Cs2PtAs2 (space group No. 63)
functional: DFT-r2SCAN
total moment μ_tot: 0.00 μB per formula unit

sodium cobalt oxide (NaCoO2) (space group No. 33)
functional: r2SCAN+rVV10
total moment μ_tot: 0.00 μB per formula unit

CuAu-I ordered InGaAs2 (space group P-4m2)
functional: r2SCAN+rVV10
total moment μ_tot: 0.00 μB per formula unit

CuIn2Si2N5 (space group No. 62)
functional: DFT-r2SCAN
total moment μ_tot: 0.00 μB per formula unit